DFT results

SbO₂ in P1̄; r2SCAN; shear modulus 37 GPa; Young's modulus 93 GPa
platinum telluride (PtTe₅) in P2/m; r²SCAN+rVV10; shear modulus 25.5 GPa; Young's modulus 63.8 GPa; Poisson ratio 0.25; density 7.91 g/cm³; hydrostatic bulk modulus 38.2 GPa; universal anisotropy index 1.6
rubidium dysprosium chloride (RbDy₂Cl₇) in Pnma; r²SCAN+rVV10; shear modulus 9.0 GPa; Young's modulus 24.0 GPa; Poisson ratio 0.33; density 4.01 g/cm³; hydrostatic bulk modulus 19.9 GPa; universal anisotropy index 6.3
W2Fe3Si in P63/mmc; r2SCAN; shear modulus 136 GPa; Young's modulus 343 GPa; Poisson ratio 0.26; density 12.3 g/cm³; hydrostatic bulk modulus 237 GPa; universal anisotropy index 0.05
lanthanum rhodium silicide (La₂RhSi₃) in P6/mmm; r2SCAN; shear modulus 60.0 GPa; Young's modulus 150 GPa; Poisson ratio 0.25; density 5.93 g/cm³; hydrostatic bulk modulus 97.8 GPa; universal anisotropy index 0.19
La6In2Ga in P-62m; r2SCAN; shear modulus 14.1 GPa; Young's modulus 38.0 GPa; Poisson ratio 0.34; density 6.27 g/cm³; hydrostatic bulk modulus 40.8 GPa; universal anisotropy index 0.25
MnBC₅O₅Cl₂ in Fdd2; r²SCAN+U+rVV10; shear modulus 3.9 GPa; Young's modulus 10.5 GPa; Poisson ratio 0.34; density 2.02 g/cm³; hydrostatic bulk modulus 10.8 GPa; universal anisotropy index 9.9
lanthanum zirconium tantalum oxide (LaZrTaO₆) in Pna2₁; r2SCAN; shear modulus 81 GPa; Young's modulus 209 GPa